| Formula | Space group | Case | Method | Remark | Result |
|---|---|---|---|---|---|
| HfPdAs | P-62m | - | DFT-r2SCAN | - | room-temperature resistivity 130.0 μΩ-cm |
| Te₄₆Ge₃₇Sb₁₇ glass | - | - | a learned potential | - | mass per unit volume 5.610 g/cm^3; number density n 31.790 atoms/nm³; mean coordination number ⟨r⟩ 3.182 |
| C6H3Li2N3O7 | P21 | holes | HSE06 with spin–orbit coupling | The holes are so heavy that they may hop rather than move in bands, which the calculation assumes | thermopower at 600 K for a doping level of 1e+18 cm⁻³ 767 uV/K; thermopower at 600 K for a doping level of 1e+19 cm⁻³ 568 uV/K; thermopower at 600 K for a doping level of 1e+20 cm⁻³ 369 uV/K; thermopower at 600 K for a doping level of 1e+21 cm⁻³ 167 uV/K |
| Ba3Cu2HgO6 | P4/mmm | - | DFT-HSE06 | - | theoretical Eg^dir 2.68 eV; theoretical energy gap including spin-orbit interaction 1.76 eV |
| Sc₃Ga intermetallic | P6₃/mmc | - | DFT-r2SCAN | - | formation energy -0.38 eV atom⁻¹ |
| titanium nickel nitride (Ti₆Ni₂N) | C2/m | (100) face, 10.1 Å slab | DFT-r2SCAN | - | surface energy per unit area 2.58 J m⁻² |
| La₅Au₃ intermetallic | P6₃/mcm | - | DFT-r2SCAN | - | real relative permittivity (n² − k²) at 633 nm -14; absorptive part ε2 of the complex permittivity for 633 nm light 17 |
| At₂I | C2 | - | DFT (LDA) | - | lowest zone-center optical phonon frequency (negative if imaginary) 15.22 cm-1 |
| yttrium gold telluride (YAuTe₂) | Amm2 | - | r²SCAN+rVV10 | - | bare intraband plasma frequency ħω_p 4.89 eV; lowest unscreened intraband plasma energy over electric-field directions 0.32 eV; lowest plasmon frequency 15.48 eV; onset of interband transitions 0.48 eV; solar absorptance of an opaque sample 51 %; daylight transmission at 10 nm thickness 40 % |
| barium uranium sulfide (Ba₄US₆) | R3̄c | - | r²SCAN+rVV10 | - | Ba 5p orbital occupancy per atom 6.0; occupied Ba 5p band centre relative to the VBM -13.31 eV; U 6d orbital occupancy per atom 2.6; U 5f orbital occupancy per atom 2.9; occupied U 5f band centre relative to the VBM -0.89 eV; S 3p orbital occupancy per atom 5.1 |
| cadmium zinc sulfide (Cd₂ZnS₃) | Imm2 | - | DFT-PBEsol | - | theoretical smallest direct gap 1.226 eV |
| barium silver oxide (Ba₂AgO₃) | Immm | - | r²SCAN shifted to the HSE06 gap | - | optical permittivity ε_opt 17.9; long-wavelength refractive-index anisotropy 4.669; Δn(589 nm) 2.294; optical absorption edge at 1 μm⁻¹ (direct transitions only) 1.31 eV; theoretical offset of the absorption onset above the band gap 0.06 eV |